{"compound": "Al4 Ba1 Ga2", "space_group": "#65", "method": "PET-OMAD-S (machine-learned potential)", "formation energy from the elements [eV/atom]": -0.21}
{"compound": "Fe1 O11 P3", "space_group": "#15", "system": "T = 300 K", "method": "r2SCAN+U", "median v_g of heat-carrying phonons along the κ_max direction [km/s]": 2.4, "median lifetime of heat-carrying phonons along the direction of highest thermal conductivity [ps]": 11}